First-principles data

According to DFT-r2SCAN, Au5CaMg (I-4m2, No. 119) has a partial DOS of Ca 3d states at EF per eV and Ca atom of 0.34 and a partial DOS of Au 5d states at EF per eV and Au atom of 0.078. At the DFT-r2SCAN level, NbRuZr2 (P4/mmm, No. 123) shows a partial DOS of Zr 4d states at EF per eV and Zr atom of 0.72, a partial DOS of Nb 4d states at EF per eV and Nb atom of 1.22 and a partial DOS of Ru 4d states at EF per eV and Ru atom of 0.38. According to DFT-r2SCAN, Ta2NbFe9 (R-3m) has a partial DOS of Ta 5d states at EF per eV and Ta atom of 0.65, a partial DOS of Nb 4d states at EF per eV and Nb atom of 0.88 and a partial DOS of Fe 3d states at EF per eV and Fe atom of 0.60. According to DFT-r2SCAN, La5Pt4Sc4 (I4/m, No. 87) has a partial DOS of La 5d states at EF per eV and La atom of 1.21, a partial DOS of La 4f states at EF per eV and La atom of 0.12, a partial DOS of Sc 3d states at EF per eV and Sc atom of 1.00 and a partial DOS of Pt 5d states at EF per eV and Pt atom of 0.13. At the DFT-r2SCAN level, CuGaPdRh (F-43m, No. 216) shows a partial DOS of Rh 4d states at EF per eV and Rh atom of 0.28, a partial DOS of Pd 4d states at EF per eV and Pd atom of 0.080, a partial DOS of Cu 3d states at EF per eV and Cu atom of 0.14, a partial DOS of Ga 4s states at EF per eV and Ga atom of 0.030 and a partial DOS of Ga 4p states at EF per eV and Ga atom of 0.14. According to DFT-r2SCAN, Mg2Pd3Zn3 (Pmmm, No. 47) has a partial DOS of Pd 4d states at EF per eV and Pd atom of 0.19 and a partial DOS of Zn 3d states at EF per eV and Zn atom of 0.007. According to DFT-r2SCAN, Al3Co4Ti (I4/mmm, No. 139) has a partial DOS of Ti 3d states at EF per eV and Ti atom of 0.34, a partial DOS of Co 3d states at EF per eV and Co atom of 0.26 and a partial DOS of Al 3p states at EF per eV and Al atom of 0.12. At the DFT-r2SCAN level, BCCe (P212121, No. 19) shows a partial DOS of Ce 5d states at EF per eV and Ce atom of 0.39, a partial DOS of Ce 4f states at EF per eV and Ce atom of 1.18, a partial DOS of B 2p states at EF per eV and B atom of 0.12 and a partial DOS of C 2p states at EF per eV and C atom of 0.095. According to DFT-r2SCAN, PtRhTa (Imm2, No. 44) has a partial DOS of Ta 5d states at EF per eV and Ta atom of 0.71, a partial DOS of Rh 4d states at EF per eV and Rh atom of 0.50 and a partial DOS of Pt 5d states at EF per eV and Pt atom of 0.32. According to r2SCAN+rVV10, BaPdAl (P4/nmm) has a partial DOS of Ba 5d states at EF per eV and Ba atom of 0.78, a partial DOS of Pd 4d states at EF per eV and Pd atom of 0.20 and a partial DOS of Al 3p states at EF per eV and Al atom of 0.50.